First-principles data

HSE06 hybrid DFT gives SrAu5Al (I-4m2) a calculated band-gap energy of 0.0 eV. HSE06 hybrid DFT gives AgInP2Se6 (P-31c) a calculated band-gap energy of 1.4 eV. G0W0 with spin-orbit coupling predicts that δ-SrSiO₃ has a calculated band-gap energy of 7.6 eV. HSE06 hybrid DFT predicts that NiCoSnF₆ (No. 149) has a calculated band-gap energy of 4.6 eV. HSE06 hybrid DFT predicts that B₅P₂AsSb₂ (No. 1) (P1 chemical order, 56% hetero-pairs) has a calculated band-gap energy of 1.6 eV. r2SCANh predicts that GdSn2TaV8O28 (P-1) has a calculated band-gap energy of 3.8 eV. HSE12s predicts that Mg₂Ni₃In (No. 194) has a calculated band-gap energy of 0.0 eV. HSE06 hybrid DFT gives AlSnF7 (Cmcm) a calculated band-gap energy of 5.0 eV. HSE06 hybrid DFT gives Cs₃AcBi₂Se₆ (No. 12) a calculated band-gap energy of 2.7 eV. HSE06 hybrid DFT gives Sc₂PbTiO₆ (No. 146) ((0001)-plane biaxial strain: +3.6%, cell clamped out of plane) a calculated band-gap energy of 3.7 eV. r2SCAN meta-GGA predicts that Ba₃MgO₄ (No. 47) has a calculated band-gap energy of 1.7 eV. HSE06 hybrid DFT gives Ga₅AgS₈ (No. 216) (in the unit cell of Sc₅AgS₈) a calculated band-gap energy of 0.5 eV. HSE06 hybrid DFT gives C₁₅H₁₂Br₂N₂O₃ (No. 9) a calculated band-gap energy of 3.2 eV. M06-SX gives Pt3SeS5 (R3) a calculated band-gap energy of 1.2 eV. SCAN predicts that Ti4InSnC2 (P-6m2) has a calculated band-gap energy of 0.0 eV. HSE06 hybrid DFT gives CaBiMgSbO₆ (No. 4) a calculated band-gap energy of 4.8 eV. HSE06 hybrid DFT predicts that MgTi₅S₁₀ (No. 2) has a calculated band-gap energy of 0.0 eV. HSE06 hybrid DFT gives PdCuSn4 (P4/mmm) a calculated band-gap energy of 0.0 eV. HSE06+D3 gives Cs₃Nb₂AsSe₁₁ (No. 9) a calculated band-gap energy of 1.9 eV. HSE06 hybrid DFT gives SrSb₂S₄ (No. 14) a calculated band-gap energy of 2.1 eV. HSE06 hybrid DFT gives Na₂MgMoO₄ (No. 10) a calculated band-gap energy of 1.5 eV. r2SCAN+rVV10 gives C₁₃H₁₂ClNO (No. 2) a calculated band-gap energy of 3.6 eV. r2SCAN meta-GGA gives Mn₃Ni (No. 194) a calculated band-gap energy of 0.0 eV. DD-r2SCANH predicts that C6H6F8O6 (C2/c) (at 2 GPa) has a calculated band-gap energy of 9.5 eV.